DFT results

triclinic Rb3GePSe7 in P-1, no. 2, substitutional fluorine on the selenium site (F_Se), site 2i at 0.46 0.08 0.28 | r2SCAN+rVV10 with HSE06 band edges | unpaired electrons (charge +1): 0.00 | unpaired electrons (charge 0): 1 | unpaired electrons (charge -1): 0.00
tetragonal CuAlSnSe4 (copper aluminum tin selenide) in I-4, no. 82, substitutional nitrogen on the selenium site (N_Se) | r2SCAN+rVV10 with HSE06 band edges (remark: further charges may be stable) | unpaired electrons (charge 0): 1 | unpaired electrons (charge -1): 0.00
BaGe4O9 in P321, As on Ge's site, site 2d at 1/3 2/3 0.1 | r2SCAN with HSE06 band edges | unpaired electrons (charge +1): 0.00 | unpaired electrons (charge 0): 1 | unpaired electrons (charge -1): 0.00
tetragonal MgSnP2 (magnesium tin phosphide) in I-42d, no. 122, substitutional cobalt on the tin site (Co_Sn) | r2SCAN with HSE06 band edges | unpaired electrons (charge +1): 0.00 | unpaired electrons (charge 0): 1 | unpaired electrons (charge -2): 3
bixbyite indium sesquioxide in Ia-3, no. 206, substitutional tungsten on the indium site (W_In), site 24d at 0.28 0 0.25 | r2SCAN with HSE06 band edges (remark: further charges may be stable; Its formation energy is below zero at every Fermi level, so either the crystal takes up this defect in bulk, or a competing phase that would limit it isn't listed) | unpaired electrons (charge +3): 0.00 | unpaired electrons (charge +2): 1
orthorhombic In2SnO5 (indium tin oxide) in Cmcm, no. 63, tin self-interstitial (Sn_i) | r2SCAN with HSE06 band edges | unpaired electrons (charge +4): 0.00 | unpaired electrons (charge +3): 1 | unpaired electrons (charge +2): 0.00
Ag2ZnIn2S5 in Cm, Yb on Ag's site, site 2a at 0 0 0 | r2SCAN with HSE06 band edges (remark: further charges may be stable) | unpaired electrons (charge +2): 1 | unpaired electrons (charge +1): 0.00
15R-ZnS in R3m, Cu on Zn's site, site 3a at 0 0 0 | r2SCAN with HSE06 band edges (remark: further charges may be stable) | unpaired electrons (charge 0): 1 | unpaired electrons (charge -1): 0.00
cubic Mg3HgTe4 (magnesium mercury telluride) in P-43m, no. 215, tellurium self-interstitial (Te_i) | r2SCAN+rVV10 with HSE06 band edges | unpaired electrons (charge +2): 0.00 | unpaired electrons (charge +1): 1 | unpaired electrons (charge 0): 0.00
cubic LiSr2(CN2)Br3 in Fd-3m, no. 227, substitutional magnesium on the lithium site (Mg_Li) | r2SCAN with HSE06 band edges (remark: further charges may be stable) | unpaired electrons (charge +1): 0.00 | unpaired electrons (charge 0): 1
orthorhombic TiF4 (titanium(IV) fluoride) in Pnma, no. 62, vacant fluorine site (Va_F), site 4c at 0.3 0.25 0.42 | r2SCAN+rVV10 with HSE06 band edges (remark: further charges may be stable) | unpaired electrons (charge +1): 0.00 | unpaired electrons (charge 0): 1
hexagonal Tb3WO6(BO3) in P63, no. 173, vacant boron site (Va_B) | r2SCAN with HSE06 band edges (remark: further charges may be stable) | unpaired electrons (charge +3): 2 | unpaired electrons (charge +2): 1 | unpaired electrons (charge +1): 0.00 | unpaired electrons (charge -1): 0.00 | unpaired electrons (charge -3): 0.00
rhombohedral ZnTiF6 (zinc fluorotitanate) in R-3, no. 148, titanium self-interstitial (Ti_i) | r2SCAN with HSE06 band edges (remark: further charges may be stable) | unpaired electrons (charge +4): 0.00 | unpaired electrons (charge +3): 1 | unpaired electrons (charge +2): 2 | unpaired electrons (charge 0): 2
monoclinic Ca3Ge2As4 in P21/c, no. 14, substitutional silicon on the arsenic site (Si_As), site 4e at 0.49 0.2 0.77 | r2SCAN with HSE06 band edges | unpaired electrons (charge 0): 1 | unpaired electrons (charge -1): 0.00
tetragonal BaMo4O8(PO4)2 in I-42m, no. 121, substitutional iron on the molybdenum site (Fe_Mo) | r2SCAN with HSE06 band edges (remark: further charges may be stable) | unpaired electrons (charge 0): 4 | unpaired electrons (charge -1): 5
monoclinic PtP2S6 in C2, no. 5, vacant sulfur site (Va_S), site 4c at 0.24 0.84 0.24 | r2SCAN+rVV10 with HSE06 band edges (remark: further charges may be stable) | unpaired electrons (charge +1): 1 | unpaired electrons (charge 0): 0.00 | unpaired electrons (charge -1): 1
ZnSnP14 in Pnma, Se on P's site, site 8d at 0.14 0.05 0.12 | r2SCAN with HSE06 band edges | unpaired electrons (charge +1): 0.00 | unpaired electrons (charge 0): 1 | unpaired electrons (charge -1): 0.00
AgCu2NbSe4 in P-42m, Cu vacancy | r2SCAN+rVV10 with HSE06 band edges | unpaired electrons (charge 0): 1 | unpaired electrons (charge -1): 0.00
Cu6SnWS8 in F-43m, Sn vacancy | r2SCAN with HSE06 band edges | unpaired electrons (charge +2): 0.00 | unpaired electrons (charge +1): 1 | unpaired electrons (charge 0): 0.00 | unpaired electrons (charge -3): 1
monoclinic Hf3SnO8 (hafnium tin oxide) in P2, no. 3, substitutional aluminum on the tin site (Al_Sn) | r2SCAN with HSE06 band edges | unpaired electrons (charge +2): 1 | unpaired electrons (charge +1): 0.00 | unpaired electrons (charge 0): 1 | unpaired electrons (charge -1): 0.00
ZnWO3F2 in Cmcm, Li on Zn's site | r2SCAN with HSE06 band edges (remark: further charges may be stable) | unpaired electrons (charge 0): 1 | unpaired electrons (charge -1): 0.00
orthorhombic CsBF4 (cesium fluoroborate) in Pnma, no. 62, substitutional oxygen on the fluorine site (O_F), site 4c at 0.12 0.25 0.56 | r2SCAN with HSE06 band edges | unpaired electrons (charge +2): 1 | unpaired electrons (charge 0): 1 | unpaired electrons (charge -1): 0.00
devitrite (Na2Ca3Si6O16), substitutional lanthanum on the calcium site (La_Ca), site 2i at 0.4 0.65 0.98 | r2SCAN with HSE06 band edges (remark: further charges may be stable) | unpaired electrons (charge +1): 0.00 | unpaired electrons (charge 0): 1
baddeleyite titanium(IV) oxide, substitutional tantalum on the titanium site (Ta_Ti) | r2SCAN with HSE06 band edges (remark: further charges may be stable) | unpaired electrons (charge +1): 0.00 | unpaired electrons (charge 0): 1
orthorhombic CuHg2AlTe4 (copper mercury aluminum telluride) in Pmn21, no. 31, vacant aluminum site (Va_Al) | r2SCAN+rVV10 with HSE06 band edges (remark: further charges may be stable) | unpaired electrons (charge +1): 0.00 | unpaired electrons (charge -2): 1 | unpaired electrons (charge -3): 0.00
trigonal SnB2O3F2 in P31m, no. 157, substitutional sulfur on the fluorine site (S_F) | r2SCAN+rVV10 with HSE06 band edges (remark: further charges may be stable) | unpaired electrons (charge 0): 1 | unpaired electrons (charge -1): 0.00
tetragonal Ge3O4 in P42/mbc, no. 135, substitutional sulfur on the oxygen site (S_O), site 8g at 0.33 0.83 0.25 | r2SCAN with HSE06 band edges (remark: further charges may be stable) | unpaired electrons (charge +1): 1 | unpaired electrons (charge 0): 0.00 | unpaired electrons (charge -1): 1 | unpaired electrons (charge -2): 0.00
monoclinic TiGeO4 in P21/c, no. 14, substitutional chlorine on the oxygen site (Cl_O), site 4e at 0.35 0.7 0.66 | r2SCAN with HSE06 band edges (remark: further charges may be stable) | unpaired electrons (charge +1): 0.00 | unpaired electrons (charge 0): 1
monoclinic rubidium tantalate in C2/m, no. 12, substitutional nitrogen on the oxygen site (N_O), site 4i at 0.12 0 0.45 | r2SCAN with HSE06 band edges (remark: further charges may be stable) | unpaired electrons (charge +3): 0.00 | unpaired electrons (charge +2): 1 | unpaired electrons (charge 0): 1 | unpaired electrons (charge -1): 0.00
InAlP2 in P-4m2, Cr on In's site | r2SCAN with HSE06 band edges | unpaired electrons (charge +1): 2 | unpaired electrons (charge 0): 3 | unpaired electrons (charge -1): 4 | unpaired electrons (charge -2): 5
tetragonal Ti2Ni2GaSb (titanium nickel gallium antimonide) in I-42d, no. 122, vacant titanium site (Va_Ti) | r2SCAN with HSE06 band edges (remark: further charges may be stable) | unpaired electrons (charge 0): 2 | unpaired electrons (charge -3): 1
Al2Te5 in C2/m, As on Te's site, site 4i at 0.41 0 0.12 | r2SCAN+rVV10 with HSE06 band edges | unpaired electrons (charge 0): 1 | unpaired electrons (charge -1): 0.00